Calculated properties

According to r²SCAN+rVV10, C$_{14}$H$_{12}$Cl$_{6}$Si$_{2}$ (space group P$\bar{1}$, no. 2) has a bulk modulus B of 10 GPa.
According to RPA+ on r²SCAN's orbitals, diffusion of the $\mathrm{F_{O}}$-$\mathrm{v_{O}}$ complex in monoclinic HfO$_{2}$ (charge state +1) (remark: this method missed its lab check) has a (1 0 0) in-plane migration barrier of 3.04 eV.
At the r²SCAN+rVV10 level, zinc-blende CoN shows a maximum atomic magnetic moment μ$_{max}$ of 1.07 μB, a magnetic polarization J of 0.00 T, a Fermi-level spin polarization magnitude of 0.00 % and an energy by which FM order is favored over the best competing order of -33 meV per magnetic atom.
At the r²SCAN level, a substitutionally disordered alloy of Cu$_{2}$MgSiSe$_{2}$S$_{2}$ (space group Pmn2$_{1}$, no. 31) shows an enthalpy of mixing of 7.6 meV atom⁻¹, an alloy interaction parameter of 0.061 eV per shared site, a ρ$_{calc}$ of 4.12 g cm⁻³ and an excess volume relative to Vegard's law of -0.1 %.
At the r²SCAN+U level, RuFeSrO$_{6}$ (space group P312, no. 149) (temp. 600 K) shows a lattice thermal conductivity of 3.6 W/(m·K), a κ$_{L}$ (isotopically pure) of 3.6 W/(m·K), a lattice contribution to the thermal conductivity with 100 nm grains of 3.0 W/(m·K), a lattice thermal diffusivity α$_{L}$ of 1.2 mm²/s, a volumetric specific heat at constant volume of 2.92 MJ/(m³ K) and a heat-capacity-weighted relative anharmonic linewidth (% of phonon frequency) of 2.9.
At the r²SCAN level, NaMn5Ir4As (space group P4/nmm) shows a formation energy of -0.5 eV atom⁻¹.
According to r²SCAN+rVV10, non-crystalline In$_{2}$O$_{3}$-ZnO-SnO$_{2}$ (29.9 mol% In$_{2}$O$_{3}$ and 24.7 mol% SnO$_{2}$, balance ZnO) (remark: a learned potential made the glass) has an average BEC of In of 3.25 e, an average BEC of O of -2.11 e, an average BEC of Sn of 3.95 e and an average BEC of Zn of 2.17 e.
According to r²SCAN+rVV10 with HSE06 band edges, the hexagonal Ti$_{2}$AlN(0001)/tetragonal SrO$_{2}$(001) contact (remark: this method failed a lab check: a barrier's change between two metals on one substrate) has a Φ$_{Bn}$ of 1.98 eV and a Φ$_{Bp}$ of 2.72 eV.
According to r²SCAN, CrAgKO$_{4}$ (space group P2$_{1}$/m, no. 11) has an effective mass of electrons of 3.60 m_e.
According to r²SCAN+rVV10, Sr$_{4}$Se$_{3}$ (space group R$\bar{3}$m, no. 166) has an electron population outside the atomic regions per formula unit of 0.76.
At the r²SCAN level, La$_{2}$Se$_{3}$O$_{12}$ (space group R$\bar{3}$c, no. 167) shows an effective mass of electrons of 2.00 m_e.
According to r²SCAN+rVV10 with HSE06 band edges, a germanium atom occupying an arsenic lattice site ($\mathrm{Ge_{As}}$) in SbAs$_{3}$Se$_{6}$ (space group P2$_{1}$/m, no. 11) (Wyckoff position 2e at (0.91, 0.25, 0.15)) has a N$_{unpaired}$ (q = 0) of 1 and a N$_{unpaired}$ (q = -1) of 0.00.
According to r²SCAN+rVV10, Ru(0001) bonded to Sb$_{2}$O$_{3}$(100) (valentinite structure) (remark: this method failed a lab check: a work of adhesion's change between two substrates) has a work of separation (WoS) of 0.970 J/m², a work of adhesion (capped at twice the metal surface energy) of 0.975 J/m² and a Young–Dupré contact angle of 134 °.
According to r²SCAN+rVV10, the (010) surface of Ba3ScBi3 (space group P21/c) (ending in Bi over Ba, half a plane of Ba, half a plane of Ba and ScBi2) has a change in distance of the outermost Bi atoms from the slab midplane on relaxation of 0.01 Å.
At the mBEEF level, TiZrGe (space group P$\bar{6}$2m, no. 189) (remark: doubtful: it includes the strain energy of another functional's geometry) shows a formation energy of -0.8 eV atom⁻¹.
At the r²SCAN with spin–orbit coupling level, SnTiMg$_{2}$O$_{6}$ (space group R3, no. 146) shows a spin splitting of the valence band of 20 meV and a SOC-induced conduction-band spin splitting of 0.00 meV.
At the r²SCAN level, ZnRh$_{5}$B$_{2}$ (space group Immm, no. 71) shows a ρλ figure of merit along the worst transport axis of 13.6 ×10⁻¹⁶ Ω m².
According to r²SCAN, Ga$_{2}$RaGeS$_{6}$ (space group P1, no. 1) has an effective mass of holes at an angle of 22° to [111] of 0.91 m_e, an effective mass of holes at an angle of 23° to [1$\bar{1}$1] of 2.8 m_e and an effective mass of holes at an angle of 20° to [10$\bar{1}$] of 4.5 m_e.
At the HSE level, InCd$_{2}$LiSe$_{4}$ (space group I$\bar{4}$2m, no. 121) (ε$_{biax}$ = +3% in the (001) plane) shows an average volume per atom of 28 Å³ per atom.
In experiments on Ti2O3 (R-3c), the formation enthalpy is -1520.8 kJ/mol (298 K). At the r²SCAN+U level, Th2S3-type Ti$_{2}$O$_{3}$ shows a formation energy of -3.1 eV atom⁻¹.
According to r²SCAN+U+rVV10, CoCl2·2H2O (space group C2/m) (remark: has imaginary modes) has a minimum phonon frequency (negative if imaginary) of -25 1/cm, a max. phonon frequency of 3672 1/cm and a highest LO phonon frequency at Γ of 3672 1/cm.
According to r²SCAN+U, Ni$_{3}$CaCs$_{4}$F$_{12}$ (space group R$\bar{3}$m, no. 166) has a second-order elastic constant C$_{11}$ of 82.5 GPa, a second-order elastic constant C$_{12}$ of 32.4 GPa, a second-order elastic constant C$_{13}$ of 34.5 GPa, a second-order elastic constant C$_{33}$ of 101 GPa, a second-order elastic constant C$_{44}$ of 24.1 GPa and a second-order elastic constant C$_{14}$ of -1.2 GPa.
At the r²SCAN+rVV10 shifted to the HSE06 gap level, Ba$_{4}$Ge$_{2}$Te$_{5}$Se$_{3}$ (space group P1, no. 1) shows a calculated absorption edge offset above E$_{g}$ of 0.24 eV, a photon energy at which the direct absorption coefficient reaches 10 μm⁻¹ of 2.49 eV, an absorption coefficient at 589 nm from direct transitions of 4.5 per μm and an ideal solar cell efficiency η (thickness L = 0.5 μm, direct absorption) of 25.6 %.
According to r²SCAN, Magnéli phase V$_{7}$O$_{13}$ has a nearest-neighbour V–O distance of 1.73 Å.